First-principles data

Ga3Al in Cm was studied in r²SCAN+rVV10, where its total spin moment equals 0.00 μB per formula unit. Within r²SCAN, NaFeAlH6 in F-43m is found to have a total spin moment of 0.00 μB per formula unit.